[PET-OMat-S (machine-learned potential)] La3Cu (Imm2): unit-cell volume = 244.7 Å³, number of formula units Z = 2
[DFT-PBE] tetragonal Nb4Mo6Mn5 (#136): volume of the conventional unit cell = 446.4 Å³, number of atoms in the cell = 30, volume per atom = 14.88 Å³
[PBEsol+D3(BJ)] Zn4Te2SeS (P-42m): conventional cell volume = 193.4 Å³, number of atoms in the cell = 8
[MACE-MPA-0 (machine-learned potential)] B2 AlRu (Pm-3m): unit cell volume (Z = 1) = 27.25 Å³, volume per atom = 13.63 Å³